Calculated properties

Na2HgSiS4 [No. 121], -4.5% [110] uniaxial strain, lateral dimensions fixed by HISS -> lowest optical phonon at the zone centre (negative if imaginary) 42.15 cm⁻¹
W2Ru3Ag3 [No. 38] by PET-OMAD-S (machine-learned potential) -> lowest optical phonon at the zone centre (negative if imaginary) 81.10 cm⁻¹
Y5Ti3Sb8 [No. 166] by MACE-MPA-0 (machine-learned potential) -> lowest optical phonon at the zone centre (negative if imaginary) 21.04 cm⁻¹
Mo2Ag2Cu [No. 107], at 12 GPa by PET-OMat-S (machine-learned potential) -> lowest optical phonon at the zone centre (negative if imaginary) 87.15 cm⁻¹
TaV2CN2 [No. 8] by PET-OMat-S (machine-learned potential) -> lowest optical phonon at the zone centre (negative if imaginary) 210.4 cm⁻¹
BaSrMo2O8 [No. 6], under biaxial strain of -1.6% in the (100) plane by r²SCAN -> lowest optical phonon at the zone centre (negative if imaginary) 45.61 cm⁻¹
Mg2AgO6Br [No. 146] by SevenNet-l3i5 (machine-learned potential) -> lowest optical phonon at the zone centre (negative if imaginary) 60.15 cm⁻¹
CaHP [No. 62] by PET-MAD-S 1.6 (machine-learned potential) -> lowest optical phonon at the zone centre (negative if imaginary) 107.9 cm⁻¹
BaSrNb2O6 [No. 225], at 10 GPa by HSE06 -> lowest optical phonon at the zone centre (negative if imaginary) 88.77 cm⁻¹
RuIn3 [No. 136], under biaxial strain of +1% in the (110) plane by PET-OMAD-S+D3(BJ) (machine-learned potential) -> lowest optical phonon at the zone centre (negative if imaginary) 47.52 cm⁻¹
RbH2I [No. 59] by r2SCAN+D3(BJ) (remark: doubtful) -> lowest optical phonon at the zone centre (negative if imaginary) -200.9 cm⁻¹
XeF4 [No. 87], at 8 GPa by r2SCAN+D3(BJ) -> lowest optical phonon at the zone centre (negative if imaginary) 185.2 cm⁻¹